{"formula": "Ti2ZnN MAX phase", "xc": "LDA", "D_calc [g/cm3]": 5.87, "decomposition energy ΔEd (compound minus competing phases) [meV atom⁻¹]": 52, "DOS at the Fermi level [per eV per atom]": 0.51}